compound & symmetry & functional & remark & result \\
\hline
GaInTl2I4 & No. 10 & r2SCAN+rVV10 shifted to the HSE06 gap & - & calculated blueshift of the absorption onset from the bandgap 0.40 eV; photon energy hν at the 10 per micron onset of direct absorption 2.92 eV; direct absorption coefficient at 589 nm 0.84 per μm; theoretical maximum power conversion efficiency of a 0.5 μm thick solar cell from direct absorption 17.8 % \\
OsAcH5 & No. 63 & r2SCAN shifted to the HSE06 gap & - & calculated blueshift of the absorption onset from the bandgap 0.01 eV; photon energy hν at the 10 per micron onset of direct absorption 2.70 eV; direct absorption coefficient at 589 nm 0.00 per μm; theoretical maximum power conversion efficiency of a 0.5 μm thick solar cell from direct absorption 9.9 % \\
LuSb2O4I & No. 123 & r2SCAN shifted to the HSE06 gap & - & calculated blueshift of the absorption onset from the bandgap 0.69 eV; photon energy hν at the 10 per micron onset of direct absorption 2.76 eV; direct absorption coefficient at 589 nm 0.49 per μm; theoretical maximum power conversion efficiency of a 0.5 μm thick solar cell from direct absorption 11.9 % \\
MoErB4 & No. 55 & r2SCAN shifted to the HSE06 gap & 4f levels left out & calculated blueshift of the absorption onset from the bandgap 0.15 eV; photon energy hν at the 10 per micron onset of direct absorption 0.98 eV; direct absorption coefficient at 589 nm 55 per μm; theoretical maximum power conversion efficiency of a 0.5 μm thick solar cell from direct absorption 14.9 % \\
K3ErBi2Te6 & C2/m & r2SCAN+rVV10 shifted to the HSE06 gap & 4f levels left out & calculated blueshift of the absorption onset from the bandgap 0.21 eV; photon energy hν at the 10 per micron onset of direct absorption 2.53 eV; direct absorption coefficient at 589 nm 0.00 per μm; theoretical maximum power conversion efficiency of a 0.5 μm thick solar cell from direct absorption 12.0 % \\
HfCr3GaSe8 & No. 160 & r2SCAN shifted to the HSE06 gap & - & calculated blueshift of the absorption onset from the bandgap 0.07 eV; photon energy hν at the 10 per micron onset of direct absorption 1.78 eV; direct absorption coefficient at 589 nm 17 per μm; theoretical maximum power conversion efficiency of a 0.5 μm thick solar cell from direct absorption 27.5 % \\
VNp3Rb3S8 & No. 166 & r2SCAN+rVV10 shifted to the HSE06 gap & - & calculated blueshift of the absorption onset from the bandgap 0.06 eV; photon energy hν at the 10 per micron onset of direct absorption 1.29 eV; theoretical maximum power conversion efficiency of a 0.5 μm thick solar cell from direct absorption 31.0 % \\
Ta6ErCsBr18 & No. 163 & r2SCAN+rVV10 shifted to the HSE06 gap & 4f levels left out & calculated blueshift of the absorption onset from the bandgap 0.10 eV; photon energy hν at the 10 per micron onset of direct absorption 1.87 eV; direct absorption coefficient at 589 nm 27 per μm; theoretical maximum power conversion efficiency of a 0.5 μm thick solar cell from direct absorption 20.6 % \\
NpBiRb2Te4 & No. 10 & r2SCAN+rVV10 shifted to the HSE06 gap & - & calculated blueshift of the absorption onset from the bandgap 0.37 eV; photon energy hν at the 10 per micron onset of direct absorption 2.88 eV; direct absorption coefficient at 589 nm 1.7 per μm; theoretical maximum power conversion efficiency of a 0.5 μm thick solar cell from direct absorption 17.7 % \\
HfPb3Na2S6 & No. 12 & r2SCAN shifted to the HSE06 gap & - & calculated blueshift of the absorption onset from the bandgap 0.51 eV; photon energy hν at the 10 per micron onset of direct absorption 3.07 eV; direct absorption coefficient at 589 nm 0.00 per μm; theoretical maximum power conversion efficiency of a 0.5 μm thick solar cell from direct absorption 9.9 % \\
Dy2Se3 (dysprosium(III) selenide) & No. 62 & r2SCAN shifted to the HSE06 gap & 4f levels left out & calculated blueshift of the absorption onset from the bandgap 0.69 eV; photon energy hν at the 10 per micron onset of direct absorption 2.32 eV; direct absorption coefficient at 589 nm 5.8 per μm; theoretical maximum power conversion efficiency of a 0.5 μm thick solar cell from direct absorption 15.6 % \\
Tl5AcS4 & C2/m & r2SCAN+rVV10 shifted to the HSE06 gap & - & calculated blueshift of the absorption onset from the bandgap 0.91 eV; photon energy hν at the 10 per micron onset of direct absorption 2.14 eV; direct absorption coefficient at 589 nm 9.2 per μm; theoretical maximum power conversion efficiency of a 0.5 μm thick solar cell from direct absorption 10.6 % \\
PaGeSe3 & No. 26 & r2SCAN+rVV10 shifted to the HSE06 gap & - & calculated blueshift of the absorption onset from the bandgap 0.03 eV; photon energy hν at the 10 per micron onset of direct absorption 1.09 eV; direct absorption coefficient at 589 nm 14 per μm; theoretical maximum power conversion efficiency of a 0.5 μm thick solar cell from direct absorption 16.7 % \\
MgCoCm2O6 & No. 14 & r2SCAN+U shifted to the HSE06 gap & - & calculated blueshift of the absorption onset from the bandgap 0.12 eV; photon energy hν at the 10 per micron onset of direct absorption 2.76 eV; direct absorption coefficient at 589 nm 0.00 per μm; theoretical maximum power conversion efficiency of a 0.5 μm thick solar cell from direct absorption 9.0 % \\
CaBiSc2O6 & R3 & r2SCAN shifted to the HSE06 gap & - & calculated blueshift of the absorption onset from the bandgap 0.07 eV; photon energy hν at the 10 per micron onset of direct absorption 1.37 eV; direct absorption coefficient at 589 nm 0.00 per μm; theoretical maximum power conversion efficiency of a 0.5 μm thick solar cell from direct absorption 11.5 % \\
RuNi2Li3O6 & No. 12 & r2SCAN+U shifted to the HSE06 gap & - & calculated blueshift of the absorption onset from the bandgap 0.22 eV; photon energy hν at the 10 per micron onset of direct absorption 2.25 eV; direct absorption coefficient at 589 nm 0.00 per μm; theoretical maximum power conversion efficiency of a 0.5 μm thick solar cell from direct absorption 16.9 % \\
VNpBaO6 & No. 149 & r2SCAN shifted to the HSE06 gap & - & calculated blueshift of the absorption onset from the bandgap 0.16 eV; photon energy hν at the 10 per micron onset of direct absorption 2.65 eV; direct absorption coefficient at 589 nm 0.00 per μm; theoretical maximum power conversion efficiency of a 0.5 μm thick solar cell from direct absorption 9.5 % \\
Cu2Mg3As3O12 & No. 15 & r2SCAN shifted to the HSE06 gap & - & calculated blueshift of the absorption onset from the bandgap 0.56 eV; photon energy hν at the 10 per micron onset of direct absorption 5.47 eV; direct absorption coefficient at 589 nm 0.00 per μm; theoretical maximum power conversion efficiency of a 0.5 μm thick solar cell from direct absorption 2.8 % \\
RbBiTeSe & R3m & r2SCAN+rVV10 shifted to the HSE06 gap & - & calculated blueshift of the absorption onset from the bandgap 0.31 eV; photon energy hν at the 10 per micron onset of direct absorption 2.26 eV; direct absorption coefficient at 589 nm 4.4 per μm; theoretical maximum power conversion efficiency of a 0.5 μm thick solar cell from direct absorption 18.5 % \\
C24H16N2 & No. 2 & r2SCAN+rVV10 shifted to the HSE06 gap & - & calculated blueshift of the absorption onset from the bandgap 0.00 eV; photon energy hν at the 10 per micron onset of direct absorption 2.28 eV; direct absorption coefficient at 589 nm 0.00 per μm; theoretical maximum power conversion efficiency of a 0.5 μm thick solar cell from direct absorption 17.7 % \\
KRuP2O8 & No. 2 & r2SCAN shifted to the HSE06 gap & - & calculated blueshift of the absorption onset from the bandgap 0.01 eV; photon energy hν at the 10 per micron onset of direct absorption 2.55 eV; direct absorption coefficient at 589 nm 0.00 per μm; theoretical maximum power conversion efficiency of a 0.5 μm thick solar cell from direct absorption 18.9 % \\
ReNClF5 & No. 11 & r2SCAN+rVV10 shifted to the HSE06 gap & - & calculated blueshift of the absorption onset from the bandgap 0.11 eV; photon energy hν at the 10 per micron onset of direct absorption 4.68 eV; direct absorption coefficient at 589 nm 0.00 per μm; theoretical maximum power conversion efficiency of a 0.5 μm thick solar cell from direct absorption 1.9 % \\
PuBi2PmO8 & No. 12 & r2SCAN shifted to the HSE06 gap & 4f levels left out & calculated blueshift of the absorption onset from the bandgap 0.20 eV; photon energy hν at the 10 per micron onset of direct absorption 2.69 eV; direct absorption coefficient at 589 nm 0.00 per μm; theoretical maximum power conversion efficiency of a 0.5 μm thick solar cell from direct absorption 15.6 % \\
Pu2CdRb3O9 & No. 8 & r2SCAN shifted to the HSE06 gap & - & calculated blueshift of the absorption onset from the bandgap 0.02 eV; photon energy hν at the 10 per micron onset of direct absorption 3.48 eV; direct absorption coefficient at 589 nm 0.00 per μm; theoretical maximum power conversion efficiency of a 0.5 μm thick solar cell from direct absorption 13.9 % \\
KIn2Br3 & I4/mmm & r2SCAN+rVV10 shifted to the HSE06 gap & - & calculated blueshift of the absorption onset from the bandgap 0.01 eV; photon energy hν at the 10 per micron onset of direct absorption 2.75 eV; direct absorption coefficient at 589 nm 0.00 per μm; theoretical maximum power conversion efficiency of a 0.5 μm thick solar cell from direct absorption 18.5 % \\
K2CrPu3O12 & C2/m & r2SCAN shifted to the HSE06 gap & - & calculated blueshift of the absorption onset from the bandgap 0.13 eV; photon energy hν at the 10 per micron onset of direct absorption 2.25 eV; direct absorption coefficient at 589 nm 1.7 per μm; theoretical maximum power conversion efficiency of a 0.5 μm thick solar cell from direct absorption 20.2 % \\
PuUY2O8 & No. 47 & r2SCAN shifted to the HSE06 gap & - & calculated blueshift of the absorption onset from the bandgap 0.47 eV; photon energy hν at the 10 per micron onset of direct absorption 3.36 eV; direct absorption coefficient at 589 nm 0.00 per μm; theoretical maximum power conversion efficiency of a 0.5 μm thick solar cell from direct absorption 4.3 % \\
VCs2Se3 & No. 63 & r2SCAN+rVV10 shifted to the HSE06 gap & - & calculated blueshift of the absorption onset from the bandgap 0.12 eV; photon energy hν at the 10 per micron onset of direct absorption 1.60 eV; direct absorption coefficient at 589 nm 7.7 per μm; theoretical maximum power conversion efficiency of a 0.5 μm thick solar cell from direct absorption 29.2 % \\
CuKSbCl6 & No. 1 & r2SCAN+rVV10 shifted to the HSE06 gap & - & calculated blueshift of the absorption onset from the bandgap 0.02 eV; photon energy hν at the 10 per micron onset of direct absorption 4.99 eV; direct absorption coefficient at 589 nm 0.00 per μm; theoretical maximum power conversion efficiency of a 0.5 μm thick solar cell from direct absorption 11.6 % \\
CuNaRb4O2Se & No. 123 & r2SCAN+rVV10 shifted to the HSE06 gap & - & calculated blueshift of the absorption onset from the bandgap 0.83 eV; photon energy hν at the 10 per micron onset of direct absorption 3.84 eV; direct absorption coefficient at 589 nm 0.00 per μm; theoretical maximum power conversion efficiency of a 0.5 μm thick solar cell from direct absorption 4.0 % \\
Np2RbCs3Te6 & No. 12 & r2SCAN+rVV10 shifted to the HSE06 gap & - & calculated blueshift of the absorption onset from the bandgap 0.21 eV; photon energy hν at the 10 per micron onset of direct absorption 2.09 eV; direct absorption coefficient at 589 nm 10 per μm; theoretical maximum power conversion efficiency of a 0.5 μm thick solar cell from direct absorption 26.4 % \\
Ag3KTe2 & No. 12 & r2SCAN+rVV10 shifted to the HSE06 gap & - & calculated blueshift of the absorption onset from the bandgap 0.32 eV; photon energy hν at the 10 per micron onset of direct absorption 1.87 eV; direct absorption coefficient at 589 nm 15 per μm; theoretical maximum power conversion efficiency of a 0.5 μm thick solar cell from direct absorption 22.7 % \\